Calculated properties

double perovskite Sr2GdIrO6
functional: r²SCAN
unit cell volume: 279.4 Å³
number of atoms in the cell: 20
volume per atom: 13.97 Å³